First-principles data

1. LaPtSi2 (Cmcm, orthorhombic): r²SCAN C_V,m at 50 K 26.4 J/(mol K), C_V,m at 100 K 56.8 J/(mol K), C_V,m at 200 K 83.2 J/(mol K), C_V,m at 298 K 91.6 J/(mol K), C_V,m at 600 K 97.6 J/(mol K), C_V,m at 1000 K 98.8 J/(mol K)